At the PBEsol, with HSE06's band energies level, zinc-blende MgSe shows an acoustic phonon contribution to electron resistivity (to the nearest 5%) of 15 %, an electron momentum relaxation time of 41 fs, a best-axis electron mobility from a full-matrix-element calculation of 330 cm2/V·s, a magnitude of the Seebeck coefficient at an electron concentration of 10¹⁸ cm⁻³ in that model of 250 uV/K, a HSE06 electron DOS effective mass of 0.21 m_0 and a ρ_acoustic/ρ_total for holes, to the nearest 5% of 25 %.
At the PBEsol, with HSE06's band energies level, Ca4ZnO5 (space group I4) shows an acoustic phonon contribution to electron resistivity (to the nearest 5%) of 5 %, an electron momentum relaxation time of 18 fs, a best-axis electron mobility from a full-matrix-element calculation of 76 cm2/V·s, a magnitude of the Seebeck coefficient at an electron concentration of 10¹⁸ cm⁻³ in that model of 330 uV/K, a HSE06 electron DOS effective mass of 0.42 m_0 and a basal-plane electron mobility (tetragonal, trigonal or hexagonal crystal) of 70 cm2/V·s.
At the PBEsol, with HSE06's band energies level, β-GaN shows an acoustic phonon contribution to electron resistivity (to the nearest 5%) of 15 %, an electron momentum relaxation time of 240 fs, a best-axis electron mobility from a full-matrix-element calculation of 2000 cm2/V·s, a magnitude of the Seebeck coefficient at an electron concentration of 10¹⁸ cm⁻³ in that model of 260 uV/K, a HSE06 electron DOS effective mass of 0.20 m_0 and a ρ_acoustic/ρ_total for holes, to the nearest 5% of 45 %.
According to PBEsol, with HSE06's band energies, MgBeSe2 (space group I-42d) has an acoustic phonon contribution to electron resistivity (to the nearest 5%) of 5 %, an electron momentum relaxation time of 44 fs, a best-axis electron mobility from a full-matrix-element calculation of 220 cm2/V·s, a magnitude of the Seebeck coefficient at an electron concentration of 10¹⁸ cm⁻³ in that model of 320 uV/K, a HSE06 electron DOS effective mass of 0.38 m_0 and a basal-plane electron mobility (tetragonal, trigonal or hexagonal crystal) of 220 cm2/V·s.